DFT results

r²SCAN predicts that AgPt₃La₂Ge₄ (P-4m2, tetragonal) has a cell volume (Z = 1) of 197.9 Å³.
r²SCAN+U gives ZnNiO2 (R-3m) a cell volume (hexagonal axes) of 113.4 Å³ and a number of formula units Z of 3.
LDA predicts that TiBaN₂ (I-42d, tetragonal) has a cell volume of 258.7 Å³ and a number of atoms in the cell of 16.
PBEsol predicts that MnSTe (F-43m, cubic) has a cell volume of 883.8 Å³, a number of atoms in the cell of 48 and a volume per atom of 18.41 Å³.
optB88-vdW predicts that RhW₄ (I4/m, tetragonal) has a cell volume of 158.8 Å³ and a number of formula units Z of 2.
PET-OMAD-S (machine-learned potential) predicts that Ga₄NPAs₂ (I-4, tetragonal) has a cell volume of 297.2 Å³ and a number of formula units Z of 2.
HSE06 predicts that Mg₂NbZr₃C₂ (P3m1, trigonal) has a cell volume of 145.1 Å³ and a number of atoms in the cell of 8.
PBEsol gives Hf6O (P-31m) a cell volume of 131.9 Å³, a number of atoms in the cell of 7 and a volume per atom of 18.85 Å³.
r²SCAN predicts that Ti₇Zr₆B₁₆ (R-3m, rhombohedral) has a cell volume (hexagonal axes) of 970.1 Å³ and a number of formula units Z of 3.
r²SCAN+D3(BJ)-ATM predicts that ScRbTeSe (P1, triclinic) has a cell volume of 365.1 Å³ and a number of formula units Z of 3.
r²SCAN predicts that RhIr2Sn4 (R-3m) has a cell volume (hexagonal axes, Z = 3) of 425.5 Å³.
optB88-vdW predicts that rutile SnO2 (P42/mnm) has a cell volume of 77.68 Å³, a number of atoms in the cell of 6 and a volume per atom of 12.95 Å³.
r²SCAN+rVV10 gives ZrGdO₄ (Pbam, orthorhombic) a cell volume of 279.8 Å³ and a number of formula units Z of 4.
revPBE gives BiTl₂P₂S₇ (C2/c, monoclinic) (remark: it relaxed far from the starting structure) a cell volume of 3035 Å³ and a number of atoms in the cell of 96.
LAK gives Cu (Fm-3m) a cell volume (4 atoms) of 48.71 Å³ and a volume per atom of 12.18 Å³.
r²SCAN predicts that neodymium oxytungstate (Nd₂WO₆) (P2₁2₁2₁, orthorhombic) has a cell volume (Z = 4) of 512.6 Å³ and a volume per atom of 14.24 Å³.
LDA predicts that Zn₂Mg₃SSe₄ (C2, monoclinic) has a cell volume of 475.2 Å³ and a number of formula units Z of 2.
PET-OMAD-S (machine-learned potential) gives Ga₇P₂AsSb₄ (R3m, rhombohedral) a cell volume (hexagonal axes) of 1055 Å³, a number of atoms in the cell of 42 and a volume per atom of 25.13 Å³.
r²SCAN+U predicts that Tl2CuCo3F12 (P1) has a cell volume of 274.9 Å³, a number of formula units Z of 1 and a volume per atom of 15.27 Å³.
HISS gives AlTa₅ (Cmmm, orthorhombic) a cell volume (12 atoms) of 212.0 Å³ and a volume per atom of 17.66 Å³.
r²SCAN gives BaGeF4 (Amm2) a cell volume (Z = 2) of 217.1 Å³.
PET-OMat-S (machine-learned potential) predicts that Pb₇S₂Se₂Te₃ (C2/m, monoclinic) has a cell volume (28 atoms) of 879.6 Å³ and a volume per atom of 31.41 Å³.
PBE+U predicts that Ta₃GdO₉ (P2₁/m, monoclinic) has a cell volume of 336.4 Å³ and a number of formula units Z of 2.
optB88-vdW predicts that In₂AgAsTe₂ (I-4m2, tetragonal) has a cell volume of 398.3 Å³ and a number of atoms in the cell of 12.